* YFe4Si (space group Cmmm, #65): r2SCAN meta-GGA energy above the convex hull 57 meV per atom, cohesive energy Ec 4.82 eV atom⁻¹, Fermi-level density of states 0.50 per eV per atom, band value of the electronic specific heat coefficient 7.02 mJ/(mol K²), calculated density 6.46 g cm⁻³
* NiRh3Ag2Cu6 (space group I4mm, #107): PBEsol+DMFT electronic specific heat coefficient 57.96 mJ/(mol K²)
* Y5Zr4Co4 (space group I4/m, #87): r2SCAN meta-GGA energy above the convex hull 154 meV per atom, cohesive energy Ec 4.83 eV atom⁻¹, Fermi-level density of states 0.64 per eV per atom, band value of the electronic specific heat coefficient 19.5 mJ/(mol K²), calculated density 5.96 g cm⁻³
* tetragonal CrB (space group I41/amd, #141): PBEsol+DMFT electronic specific heat coefficient 2.958 mJ/(mol K²)